Formula; Symmetry; Method; Surface energy for the energetically favored orientation and termination [J/m²]; Φ (lowest-energy face, lowest-energy termination) [eV]
N₆UY₅; C2/m; DFT (PBEsol); 1.30; 2.08
yttrium(II) oxide; Fm3̄m; r2SCAN meta-GGA; 0.67; 3.72